Computed values

When RhPdGe2 in Pmc2_1 is calculated with r²SCAN, the high-energy cut-off of the phonon spectrum is 33 meV. We ran r²SCAN on NiP in Cmc2_1 and found that its high-energy cut-off of the phonon spectrum is 50 meV. When Sc3Cu4Ge4 in Immm is calculated with r²SCAN, the high-energy cut-off of the phonon spectrum is 35 meV. We ran r²SCAN on ordered ScSe0.2S0.8 in R-3m and found that its high-energy cut-off of the phonon spectrum is 42 meV. When ordered YTe0.25S0.75 in P6_3/mmc is calculated with r²SCAN, the high-energy cut-off of the phonon spectrum is 39 meV. We ran PBEsol on HSE06 bands on conduction electrons in hexagonal delafossite YCuO2 and found that its high-energy cut-off of the phonon spectrum is 89 meV. When electrons in chalcopyrite AgGaS2 in I-42d is calculated with PBEsol on HSE06 bands, the high-energy cut-off of the phonon spectrum is 48 meV. We ran r²SCAN on LiYCu2P2 in P-3m1 and found that its high-energy cut-off of the phonon spectrum is 49 meV. When ThNi2B2C in I4/mmm is calculated with r²SCAN, the high-energy cut-off of the phonon spectrum is 150 meV. We ran PBEsol on HSE06 bands on conduction electrons in ordered Sc0.5Al0.5N in Pmc2_1 (remark: Along at least one direction, the mobility isn't converged; The power factor isn't converged with the carriers' mesh of wavevectors) and found that its high-energy cut-off of the phonon spectrum is 107 meV. We ran PBEsol on HSE06 bands with spin–orbit coupling on positive charge carriers (holes) in ordered Cd0.25Zn0.75Te in P-43m and found that its high-energy cut-off of the phonon spectrum is 25 meV. We ran PBEsol on HSE06 bands with spin–orbit coupling on positive charge carriers (holes) in γ-GaSe in R3m and found that its high-energy cut-off of the phonon spectrum is 38 meV. We ran PBEsol with spin–orbit coupling on B2 YbZn and found that its high-energy cut-off of the phonon spectrum is 17 meV. We ran r²SCAN on Ca2LaRh in Cmcm and found that its high-energy cut-off of the phonon spectrum is 24 meV.